compound	symmetry	theory	result
γ-Si3N4	Fd-3m	revTPSS	unit cell volume (56 atoms) 465.9 Å³
monoclinic Tl<sub>5</sub>Bi	C2/m	r2SCAN+rVV10	unit cell volume 358.1 Å³; number of formula units Z 2; volume per atom 29.84 Å³
orthorhombic TaFe<sub>2</sub>B<sub>4</sub>	Immm	PET-OMat-S (machine-learned potential)	unit cell volume 120.2 Å³; number of formula units Z 2
tetragonal Mg<sub>5</sub>La	P4/mmm	GGA-PBEsol	unit cell volume 148.2 Å³; number of atoms in the cell 6
rhombohedral SbF<sub>3</sub>	R3m	r2SCAN+rVV10	unit cell volume (hexagonal axes) 189.8 Å³; number of formula units Z 3
In2NAs	R3m	PET-OMAD-S (machine-learned potential)	unit cell volume (hexagonal axes, 24 atoms) 510.6 Å³
orthorhombic Sr<sub>2</sub>OI<sub>2</sub>	Cmmm	MACE-MPA-0+D3(BJ) (machine-learned potential)	unit cell volume (10 atoms) 293.9 Å³
GaN	-	r2SCANh	unit cell volume (Z = 2) 45.12 Å³; volume per atom 11.28 Å³
cubic In<sub>3</sub>AlN<sub>4</sub>	P-43m	PET-MAD-S 1.6 (machine-learned potential)	unit cell volume 112.9 Å³; number of atoms in the cell 8
monoclinic Sc<sub>3</sub>BiSe<sub>4</sub>Cl<sub>4</sub>	Cm	r2SCAN+D3(BJ)	unit cell volume (24 atoms) 632.0 Å³; volume per atom 26.33 Å³
trigonal Ga<sub>2</sub>AlP<sub>3</sub>	P3m1	DFT-LDA	unit cell volume 120.5 Å³; number of formula units Z 1; volume per atom 20.08 Å³
C6H14N4O4Te2	P-1	r2SCAN+D3(BJ)	unit cell volume 349.8 Å³; number of atoms in the cell 30; volume per atom 11.66 Å³